DFT results

strontium silver gold antimonide Sr$_{2}$AgAu$_{4}$Sb$_{3}$ (P$\bar{4}$m2) by r2SCAN+rVV10 → density 9.79 g/cm³
Nb$_{2}$PSe$_{2}$ (R3m) by r2SCAN meta-GGA → bulk modulus 44 GPa
Hf-Zr-Ru compound HfZr$_{2}$Ru$_{3}$ (P4/mmm) by r2SCAN meta-GGA → volume 17.2 Å³/atom
Hg$_{2}$P$_{2}$Se$_{6}$ (C2/c), antimony replacing selenium, 8f site at (0.13, 0.2, 0.61), most favorable growth conditions for the defect by r2SCAN+rVV10 with HSE06 band edges (remark: further charges may be stable) → formation energy with Fermi level in mid gap 1.30 eV
C$_{14}$H$_{19}$N$_{7}$ (P$\bar{1}$) by r2SCAN+rVV10 shifted to the HSE06 gap → refractive index at 589 nm (at 41° from b) 1.67, refractive index at 589 nm (at 33° from a) 1.70, refractive index at 589 nm (at 39° from c) 1.72
tetragonal BaTiO$_{3}$(210) on rhombohedral KYS$_{2}$(10$\bar{1}$4) by r2SCAN+rVV10 with HSE06 band edges → valence offset (film less substrate) -0.908 eV, conduction offset (film less substrate) -0.875 eV
In$_{2}$GeTe (I$\bar{4}$2d), hole carriers by HSE06 with spin–orbit coupling → Seebeck coefficient at 300 K (doping 1e+18 per cm³) 379 μV/K, Seebeck coefficient at 300 K (doping 1e+19 per cm³) 216 μV/K, Seebeck coefficient at 300 K (doping 1e+20 per cm³) 96 μV/K, Seebeck coefficient at 300 K (doping 1e+21 per cm³) 34 μV/K
tantalum manganese germanide Ta$_{4}$MnGe (P4/mcc) by r2SCAN with spin–orbit coupling → orbital moments (spins along a, Mn) -0.043 μB
magnesium rhodium boride MgRhB (P6$_{2}$22) by r2SCAN meta-GGA → elastic constant (C11) 285 GPa, elastic constant (C12) 110 GPa, elastic constant (C13) 96.9 GPa, elastic constant (C33) 377 GPa, elastic constant (C44) 62.6 GPa
NaBaBSe$_{3}$ (C2/m) by HSE06 hybrid DFT → theoretical least direct gap 2.84 eV, theoretical band gap with spin-orbit coupling 2.60 eV
Na2CdSiSe4 (I-4) by r2SCAN+D3(BJ) → formation energy -0.92 eV/atom
barium strontium indium antimonide BaSr$_{2}$In$_{2}$Sb$_{4}$ (C2/m) by r2SCAN+rVV10 → theoretical band gap 0.00 eV
C22H22N4NiO4 (P-1) by r2SCAN+rVV10 → electron density of states mass 6.4 m_e, effective density of conduction states at 300 K 4.1e+20 per cm³, distance to the next conduction band of its spin 0.04 eV, distance to the conduction bottom of the other spin 0.03 eV, hole mass 28 m_e, hole density of states mass 9.1 m_e
CsYTeSe (R3m), at the lattice parameters of CsAcTeSe by HSE06 hybrid DFT → theoretical smallest direct gap 2.847 eV
interface between epitaxial SrTiO$_{3}$ and Si(001), with 0 added O atoms by r2SCAN with dielectric-dependent hybrid r2SCAN band edges (remark: this method failed its lab check) → hole barrier 2.40 eV, photoemission threshold 1.36 eV
La$_{4}$AsTe$_{3}$ (R$\bar{3}$m) by r2SCAN+rVV10 → shear modulus 31.1 GPa, Young's modulus 80.1 GPa, Poisson ratio 0.29, density 6.45 g/cm³, hydrostatic bulk modulus 62.5 GPa, universal anisotropy index 2.8
AgHgPS4 (Pc), holes by r2SCAN with spin–orbit coupling → Seebeck coefficient at 300 K (doping 1e+18 per cm³) 502 μV/K, Seebeck coefficient at 300 K (doping 1e+19 per cm³) 307 μV/K, Seebeck coefficient at 300 K (doping 1e+20 per cm³) 142 μV/K, Seebeck coefficient at 300 K (doping 1e+21 per cm³) 47 μV/K
film of cubic LaZn(100) on tetragonal NbAs(001), coincidence cell 2 by r2SCAN+rVV10 → shortest distance across 2.54 Å
W-Mn-Al compound WMn$_{4}$Al$_{3}$ (P4/mmm) by r2SCAN meta-GGA → mean Bader charge (W) 0.11 e, mean Bader charge (Mn) -0.78 e, mean Bader charge (Al) 1.01 e
Mg3Pd4As (R-3m) by r2SCAN meta-GGA → states at the Fermi level 0.28 per eV per atom
rhodium telluride Rh$_{2}$Te (Pnma) by DFT (PBEsol) → theoretical band gap 0.00 eV; vs lab value: Rh2Te (phase not stated): band gap 0 eV (a metal, no gap)
InAsS (P21/m), (001) surface, ending in S over In by r2SCAN+rVV10 → outer atoms move out from slab middle (S) 0.52 Å
Mg$_{2}$SnSiN$_{4}$ (I$\bar{4}$2m), hole carriers by HSE06 with spin–orbit coupling → highest power factor over relaxation time (300 K) 12 ×10¹⁰ W/(m K² s), highest power factor over relaxation time (600 K) 22 ×10¹⁰ W/(m K² s), highest power factor over relaxation time (900 K) 30 ×10¹⁰ W/(m K² s)
calcium telluride CaTe$_{2}$ (Pa$\bar{3}$), self-trapped hole (STH) by r2SCAN+rVV10 → trapping energy 0.04 eV, level above valence band 0.32 eV, distortion energy 0.28 eV, hopping barrier 0.03 eV